{"formula": "ReAl", "sg": "Pm-3m", "xc": "r2SCAN meta-GGA", "conventional cell volume (2 atoms) [Å³]": 28.10, "volume per atom [Å³]": 14.05}
{"formula": "2H-TaTe2", "sg": "P63/mmc", "xc": "r²SCAN+D3(BJ)", "volume of the conventional unit cell (Z = 2) [Å³]": 164.4}
{"formula": "NiCoFe6", "sg": "No. 38", "xc": "PET-OMat-S (machine-learned potential)", "volume of the conventional unit cell (16 atoms) [Å³]": 184.3, "volume per atom [Å³]": 11.52}
{"formula": "SnZnP2O8", "sg": "No. 12", "xc": "r2SCAN meta-GGA", "volume of the unit cell [Å³]": 278.5, "number of formula units Z": 2}
{"formula": "NiCo6Fe", "sg": "No. 225", "xc": "r2SCAN meta-GGA", "volume of the conventional unit cell (32 atoms) [Å³]": 348.8, "volume per atom [Å³]": 10.90}
{"formula": "zinc silicon arsenide", "sg": "No. 156", "xc": "DFT-LDA", "cell volume (Z = 1) [Å³]": 83.87, "volume per atom [Å³]": 20.97}
{"formula": "Al5Mn2", "sg": "No. 127", "xc": "r2SCAN meta-GGA", "cell volume V (14 atoms) [Å³]": 209.7}
{"formula": "Li6HoB3O9", "sg": "No. 14", "xc": "r2SCAN meta-GGA", "unit cell volume (Z = 4) [Å³]": 741.8, "volume per atom [Å³]": 9.760}
{"formula": "Cu3Ag5", "sg": "No. 25", "xc": "DFT (PBEsol)", "unit cell volume (Z = 1) [Å³]": 117.7, "volume per atom [Å³]": 14.72}
{"formula": "CuPdLaCa", "sg": "No. 216", "xc": "DFT (PBEsol)", "cell volume (Z = 4) [Å³]": 356.8}
{"formula": "Ni2PtCoSi4", "sg": "No. 6", "xc": "GFN1-xTB (tight binding)", "remark": "doubtful: it relaxed to a cell whose proportions differ from the given one's by over 8%", "unit cell volume (8 atoms) [Å³]": 111.8}
{"formula": "Mg2STe", "sg": "No. 160", "xc": "MACE-MPA-0 (machine-learned potential)", "volume of the unit cell (hexagonal axes) [Å³]": 344.5, "number of formula units Z": 3}
{"formula": "yttrium scandate", "sg": "No. 148", "xc": "r2SCAN meta-GGA", "unit-cell volume (hexagonal axes) [Å³]": 391.2, "number of atoms in the cell": 30}
{"formula": "La4RuIr", "sg": "Cmmm", "xc": "PET-OMat-S (machine-learned potential)", "unit-cell volume (Z = 2) [Å³]": 397.8}
{"formula": "rock-salt ThN", "sg": "Fm-3m", "xc": "vdW-DF3-opt2", "unit cell volume [Å³]": 136.8, "number of atoms in the cell": 8, "volume per atom [Å³]": 17.10}
{"formula": "CoTi5", "sg": "No. 123", "xc": "HSE06 hybrid DFT", "unit cell volume [Å³]": 96.44, "number of atoms in the cell": 6, "volume per atom [Å³]": 16.07}
{"formula": "neptunium", "sg": "No. 129", "xc": "HSE06 hybrid DFT", "unit cell volume (4 atoms) [Å³]": 71.08, "volume per atom [Å³]": 17.77}
{"formula": "yttrium nickel borocarbide", "sg": "No. 139", "xc": "DFT-LDA", "unit-cell volume (Z = 2) [Å³]": 122.7}
{"formula": "ordered PdGe0.375Si0.625", "sg": "No. 8", "xc": "PET-OMat-S (machine-learned potential)", "volume of the unit cell (32 atoms) [Å³]": 501.4}
{"formula": "FeTcV2", "sg": "No. 225", "xc": "r2SCAN meta-GGA", "unit-cell volume (Z = 4) [Å³]": 209.1}
{"formula": "LuPb2", "sg": "I4/mmm", "xc": "r²SCAN+rVV10", "cell volume [Å³]": 164.2, "number of formula units Z": 2}
{"formula": "ZnBeSe2", "sg": "Pmn21", "xc": "r2SCAN meta-GGA", "unit cell volume [Å³]": 953.8, "number of atoms in the cell": 48}
{"formula": "InGeSbO6", "sg": "P312", "xc": "r2SCAN meta-GGA", "unit-cell volume [Å³]": 102.0, "number of atoms in the cell": 9}
{"formula": "Pr3Re2O10", "sg": "C2/m", "xc": "r²SCAN+rVV10", "conventional cell volume (Z = 2) [Å³]": 387.3, "volume per atom [Å³]": 12.91}